Crystal & Symmetry & Theory & Result \\
\hline
Pt$_3$Te$_2$ & R32 & r2SCAN meta-GGA & cell volume (hexagonal axes) 319.2 Å³; number of atoms in the cell 15 \\
Li$_2$Ga & Cmcm & OFR2 & conventional cell volume 178.4 Å³; number of formula units Z 4; volume per atom 14.87 Å³ \\
La$_2$TiCoO$_6$ & Fm$\bar{3}$m & SevenNet-l3i5 (machine-learned potential) & cell volume (40 atoms) 491.8 Å³ \\
Sr$_{2}$FrAtO$_{6}$ & R3 & r2SCAN meta-GGA & volume of the conventional unit cell (hexagonal axes, Z = 3) 575.1 Å³ \\
boron nitride & P$\bar{6}$m2 & DFT-LDA & unit cell volume 34.63 Å³; number of atoms in the cell 4 \\
K$_2$BeSnS$_4$ & I$\bar{4}$ & r2SCAN+rVV10 & conventional cell volume (16 atoms) 389.9 Å³ \\
ZrAuGa2 & P4/mmm & OFR2 & unit cell volume (4 atoms) 68.45 Å³ \\
PbZr3O2 & Immm & r2SCAN+rVV10 & unit cell volume (12 atoms) 199.4 Å³; volume per atom 16.62 Å³ \\
lanthanum diphosphide & Fm$\bar{3}$m & DFT-LDA & unit-cell volume (Z = 4) 295.0 Å³ \\
CrB-type ScGa & - & r2SCAN meta-GGA & volume of the conventional unit cell 159.3 Å³; number of formula units Z 4 \\
HfZr$_2$TiN$_2$ & Amm2 & SevenNet-0 (machine-learned potential) & cell volume V 182.8 Å³; number of formula units Z 2; volume per atom 15.23 Å³ \\
monoclinic tungsten dioxide & - & r2SCAN+U & conventional cell volume (Z = 4) 137.0 Å³ \\